First-principles data

| Crystal | Space group | Functional | Unit-cell volume (24 atoms) [Å³] |
|---|---|---|---|
| GdVB4 | Pbam, no. 55 | r²SCAN | 244.1 |